{"compound": "Tc2NdSi2", "space_group": "I4/mmm, tetragonal", "method": "DFT-r2SCAN", "remark": "4f moments left out; the magnetic order is undecided", "energy by which FM order is favored over the best competing order [meV per magnetic atom]": 4}
{"compound": "Fe5CoLi3F18", "space_group": "P321, trigonal", "method": "r²SCAN+U", "energy by which FM order is favored over the best competing order [meV per magnetic atom]": -16}